Simulation summary

NpPbTl2S4 (P2/m, #10); r2SCAN+rVV10; E(VB) − E(VB−1) in the spin channel of the valence-band maximum 0.46 eV
MnTcO4F (C2/m); r2SCAN+U; E(VB) − E(VB−1) in the spin channel of the valence-band maximum 0.28 eV
YCe2Rb3S6 (C2/m, #12); r2SCAN+rVV10; E(VB) − E(VB−1) in the spin channel of the valence-band maximum 0.00 eV; energy distance to the opposite-spin VBM 2.04 eV
PuK3Sb2Te6 (C2/m, #12); r2SCAN+rVV10; E(VB) − E(VB−1) in the spin channel of the valence-band maximum 0.00 eV
AmB3F12 (P63/m, #176); r2SCAN meta-GGA; E(VB) − E(VB−1) in the spin channel of the valence-band maximum 0.00 eV; energy distance to the opposite-spin VBM 2.45 eV
Np2K3RbSe6 (C2/m, #12); r2SCAN+rVV10; E(VB) − E(VB−1) in the spin channel of the valence-band maximum 0.02 eV
Ca3Mn(SO4)2(OH)6·3H2O (P63/mmc); r2SCAN+U; E(VB) − E(VB−1) in the spin channel of the valence-band maximum 0.00 eV
Pu3PtNa3S8 (R-3m, #166); r2SCAN meta-GGA; E(VB) − E(VB−1) in the spin channel of the valence-band maximum 0.00 eV; energy distance to the opposite-spin VBM 1.47 eV
Tl2TmNpSe4 (P2/m); r2SCAN+rVV10; E(VB) − E(VB−1) in the spin channel of the valence-band maximum 0.31 eV
ReLiNaCl6 (P-31c, #163); r2SCAN meta-GGA; E(VB) − E(VB−1) in the spin channel of the valence-band maximum 0.00 eV
NpKCl6 (P-31c, #163); r2SCAN+rVV10; E(VB) − E(VB−1) in the spin channel of the valence-band maximum 0.30 eV
Mg3CrBr8 (C2/m); r2SCAN+U+rVV10; E(VB) − E(VB−1) in the spin channel of the valence-band maximum 1.10 eV
NpIn2RbCl6 (R3, #146); r2SCAN+rVV10; E(VB) − E(VB−1) in the spin channel of the valence-band maximum 0.12 eV; energy distance to the opposite-spin VBM 1.26 eV
NpLa3Sr2N6 (C2/m, #12); r2SCAN meta-GGA; E(VB) − E(VB−1) in the spin channel of the valence-band maximum 0.16 eV
IrLi3O4 (C2/m, #12); r2SCAN meta-GGA; E(VB) − E(VB−1) in the spin channel of the valence-band maximum 0.03 eV
CuBaO2 (Cmcm, #63); r2SCAN meta-GGA; E(VB) − E(VB−1) in the spin channel of the valence-band maximum 0.21 eV
Cr3InZn2S8 (R-3m, #166); r2SCAN meta-GGA; E(VB) − E(VB−1) in the spin channel of the valence-band maximum 0.00 eV
KPuMo2O8 (P-3m1); r2SCAN meta-GGA; E(VB) − E(VB−1) in the spin channel of the valence-band maximum 0.12 eV
CuLi4TeO6 (C2, #5); r2SCAN meta-GGA; E(VB) − E(VB−1) in the spin channel of the valence-band maximum 0.35 eV
ULiI6 (C2, #5); r2SCAN+rVV10; E(VB) − E(VB−1) in the spin channel of the valence-band maximum 0.10 eV
Al2MnCuBa2F14 (C2/c, #15); r2SCAN+U; E(VB) − E(VB−1) in the spin channel of the valence-band maximum 0.00 eV; energy distance to the opposite-spin VBM 0.79 eV
SrCuO2 (Cmcm); r2SCAN meta-GGA; E(VB) − E(VB−1) in the spin channel of the valence-band maximum 0.23 eV
LuCmTe3 (Cmcm, #63); r2SCAN+rVV10; E(VB) − E(VB−1) in the spin channel of the valence-band maximum 0.27 eV
FePO4·H2O (C2/c, #15); r2SCAN+U; E(VB) − E(VB−1) in the spin channel of the valence-band maximum 0.25 eV